First-principles data

Within r2SCAN+rVV10, WMo3Se4S4 (P3m1) is found to have a zz component of the W electric-field-gradient tensor in its principal axis system of -15.1 ×10²¹ V/m² and an EFG asymmetry (W) of 0.00. Within r²SCAN, TiAgIn2 (#123) is found to have a zz component of the Ti electric-field-gradient tensor in its principal axis system of 4.18 ×10²¹ V/m², an EFG asymmetry (Ti) of 0.12, a magnitude of the Ti quadrupole coupling constant of 25.0 MHz, a highest pure quadrupole resonance frequency of titanium of 5.35 MHz, a zz component of the Ag electric-field-gradient tensor in its principal axis system of 1.40 ×10²¹ V/m² and an EFG asymmetry (Ag) of 0.07. CsTlMoCl6 (P312) was studied in r2SCAN+U+rVV10, where its zz component of the Mo electric-field-gradient tensor in its principal axis system equals 14.5 ×10²¹ V/m², its EFG asymmetry (Mo) equals 0.00, its magnitude of the Mo quadrupole coupling constant equals 7.70 MHz, its highest pure quadrupole resonance frequency of molybdenum equals 2.31 MHz, its zz component of the Cl electric-field-gradient tensor in its principal axis system equals 11.5 ×10²¹ V/m² and its EFG asymmetry (Cl) equals 0.41. Sc2MoO6 (#136) was studied in r²SCAN, where its zz component of the Sc electric-field-gradient tensor in its principal axis system equals 1.59 ×10²¹ V/m², its EFG asymmetry (Sc) equals 0.00, its magnitude of the Sc quadrupole coupling constant equals 8.47 MHz, its highest pure quadrupole resonance frequency of scandium equals 1.81 MHz, its zz component of the Mo electric-field-gradient tensor in its principal axis system equals -3.59 ×10²¹ V/m² and its EFG asymmetry (Mo) equals 0.41. Within r2SCAN+rVV10, Sr3Mg2Cu2Sb4 (#164) is found to have a zz component of the Mg electric-field-gradient tensor in its principal axis system of 0.28 ×10²¹ V/m², an EFG asymmetry (Mg) of 0.00, a magnitude of the Mg quadrupole coupling constant of 1.37 MHz, a highest pure quadrupole resonance frequency of magnesium of 0.411 MHz, a zz component of the Cu electric-field-gradient tensor in its principal axis system of 7.23 ×10²¹ V/m² and an EFG asymmetry (Cu) of 0.00. Na3Y3TcO8 (#166) was studied in r²SCAN, where its zz component of the Na electric-field-gradient tensor in its principal axis system equals -0.63 ×10²¹ V/m², its EFG asymmetry (Na) equals 0.32, its magnitude of the Na quadrupole coupling constant equals 1.58 MHz, its highest pure quadrupole resonance frequency of sodium equals 0.802 MHz, its zz component of the Y electric-field-gradient tensor in its principal axis system equals 11.4 ×10²¹ V/m² and its EFG asymmetry (Y) equals 0.10. RbF·H2O (#62) was studied in r²SCAN, where its zz component of the Rb electric-field-gradient tensor in its principal axis system equals 2.51 ×10²¹ V/m², its EFG asymmetry (Rb) equals 0.10, its magnitude of the Rb quadrupole coupling constant equals 8.10 MHz, its highest pure quadrupole resonance frequency of rubidium equals 4.06 MHz, its zz component of the O electric-field-gradient tensor in its principal axis system equals -12.0 ×10²¹ V/m² and its EFG asymmetry (O) equals 0.90. SrEuTcH6 (#216) was studied in r²SCAN, where its zz component of the H electric-field-gradient tensor in its principal axis system equals 0.74 ×10²¹ V/m², its EFG asymmetry (H) equals 0.18, its magnitude of the H quadrupole coupling constant equals 0.051 MHz and its highest pure quadrupole resonance frequency of hydrogen equals 0.041 MHz. Tl2AgSbSe4 (C2) was studied in r2SCAN+rVV10, where its zz component of the Ag electric-field-gradient tensor in its principal axis system equals -12.0 ×10²¹ V/m², its EFG asymmetry (Ag) equals 0.80, its zz component of the Sb electric-field-gradient tensor in its principal axis system equals 0.64 ×10²¹ V/m², its EFG asymmetry (Sb) equals 0.57, its magnitude of the Sb quadrupole coupling constant equals 8.46 MHz and its highest pure quadrupole resonance frequency of antimony equals 2.40 MHz. FeCo2Pt5 (#55) was studied in r²SCAN, where its zz component of the Fe electric-field-gradient tensor in its principal axis system equals -1.64 ×10²¹ V/m², its zz component of the Co electric-field-gradient tensor in its principal axis system equals -3.65 ×10²¹ V/m², its EFG asymmetry (Co) equals 0.01, its magnitude of the Co quadrupole coupling constant equals 37.1 MHz and its highest pure quadrupole resonance frequency of cobalt equals 7.94 MHz. Mn3Ni12Sn (P4/mmm) was studied in r²SCAN, where its zz component of the Sn electric-field-gradient tensor in its principal axis system equals 1.74 ×10²¹ V/m² and its EFG asymmetry (Sn) equals 0.00. Pb2YSbO6 (Fm-3m) was studied in r²SCAN, where its zz component of the Pb electric-field-gradient tensor in its principal axis system equals 0.00 ×10²¹ V/m², its zz component of the Y electric-field-gradient tensor in its principal axis system equals 0.00 ×10²¹ V/m², its zz component of the Sb electric-field-gradient tensor in its principal axis system equals 0.00 ×10²¹ V/m², its zz component of the O electric-field-gradient tensor in its principal axis system equals 4.58 ×10²¹ V/m², its EFG asymmetry (O) equals 0.00 and its magnitude of the O quadrupole coupling constant equals 2.84 MHz. Within r2SCAN+rVV10, Ca2FeCoB2 (#115) is found to have a zz component of the Ca electric-field-gradient tensor in its principal axis system of -2.69 ×10²¹ V/m², an EFG asymmetry (Ca) of 0.34, a magnitude of the Ca quadrupole coupling constant of 2.66 MHz, a highest pure quadrupole resonance frequency of calcium of 0.563 MHz, a zz component of the Fe electric-field-gradient tensor in its principal axis system of 6.44 ×10²¹ V/m² and an EFG asymmetry (Fe) of 0.00. La2AgInTe5 (#36) was studied in r2SCAN+rVV10, where its zz component of the Ag electric-field-gradient tensor in its principal axis system equals 4.48 ×10²¹ V/m², its EFG asymmetry (Ag) equals 0.74, its zz component of the In electric-field-gradient tensor in its principal axis system equals 7.17 ×10²¹ V/m², its EFG asymmetry (In) equals 0.72, its magnitude of the In quadrupole coupling constant equals 134 MHz and its highest pure quadrupole resonance frequency of indium equals 21.3 MHz. SrAu2SiSe4 (#23) was studied in r2SCAN+rVV10, where its zz component of the Se electric-field-gradient tensor in its principal axis system equals -25.0 ×10²¹ V/m² and its EFG asymmetry (Se) equals 0.73. CsAuPo (#51) was studied in r2SCAN+rVV10, where its zz component of the Cs electric-field-gradient tensor in its principal axis system equals 6.54 ×10²¹ V/m², its EFG asymmetry (Cs) equals 0.78, its magnitude of the Cs quadrupole coupling constant equals 0.542 MHz, its highest pure quadrupole resonance frequency of cesium equals 0.109 MHz, its zz component of the Po electric-field-gradient tensor in its principal axis system equals -80.4 ×10²¹ V/m² and its EFG asymmetry (Po) equals 0.77. Ag3Au3Al2 (#189) was studied in r²SCAN, where its zz component of the Ag electric-field-gradient tensor in its principal axis system equals -3.76 ×10²¹ V/m², its EFG asymmetry (Ag) equals 0.63, its zz component of the Al electric-field-gradient tensor in its principal axis system equals -0.14 ×10²¹ V/m², its EFG asymmetry (Al) equals 0.00, its magnitude of the Al quadrupole coupling constant equals 0.492 MHz and its highest pure quadrupole resonance frequency of aluminum equals 0.148 MHz. La2RhPtIn4 (Amm2) was studied in r²SCAN, where its zz component of the Rh electric-field-gradient tensor in its principal axis system equals 12.4 ×10²¹ V/m² and its EFG asymmetry (Rh) equals 0.38. Ba2Ni2Cu (#166) was studied in r2SCAN+rVV10, where its zz component of the Ba electric-field-gradient tensor in its principal axis system equals -6.10 ×10²¹ V/m², its EFG asymmetry (Ba) equals 0.00, its magnitude of the Ba quadrupole coupling constant equals 34.8 MHz, its highest pure quadrupole resonance frequency of barium equals 17.4 MHz, its zz component of the Ni electric-field-gradient tensor in its principal axis system equals 6.77 ×10²¹ V/m² and its EFG asymmetry (Ni) equals 0.00. Within r2SCAN+rVV10, SrAg3Se3 (R-3) is found to have a zz component of the Se electric-field-gradient tensor in its principal axis system of 2.59 ×10²¹ V/m² and an EFG asymmetry (Se) of 0.72. Within r²SCAN, BaAu2In (R-3m) is found to have a zz component of the Ba electric-field-gradient tensor in its principal axis system of -9.02 ×10²¹ V/m², an EFG asymmetry (Ba) of 0.00, a magnitude of the Ba quadrupole coupling constant of 51.5 MHz, a highest pure quadrupole resonance frequency of barium of 25.7 MHz, a zz component of the In electric-field-gradient tensor in its principal axis system of 13.7 ×10²¹ V/m² and an EFG asymmetry (In) of 0.00. Within r²SCAN, ordered Ba0.5Sr0.5Au2 (#191) is found to have a zz component of the Ba electric-field-gradient tensor in its principal axis system of -2.32 ×10²¹ V/m², an EFG asymmetry (Ba) of 0.00, a magnitude of the Ba quadrupole coupling constant of 13.3 MHz, a highest pure quadrupole resonance frequency of barium of 6.63 MHz, a zz component of the Sr electric-field-gradient tensor in its principal axis system of 0.96 ×10²¹ V/m² and an EFG asymmetry (Sr) of 0.00. La3NiGa3Sn2 (P-62m) was studied in r²SCAN, where its zz component of the Sn electric-field-gradient tensor in its principal axis system equals -22.6 ×10²¹ V/m² and its EFG asymmetry (Sn) equals 0.00. LaAgIn2 (#63) was studied in r²SCAN, where its zz component of the La electric-field-gradient tensor in its principal axis system equals -2.15 ×10²¹ V/m², its EFG asymmetry (La) equals 0.96, its magnitude of the La quadrupole coupling constant equals 10.7 MHz, its highest pure quadrupole resonance frequency of lanthanum equals 2.07 MHz, its zz component of the Ag electric-field-gradient tensor in its principal axis system equals 1.15 ×10²¹ V/m² and its EFG asymmetry (Ag) equals 0.03.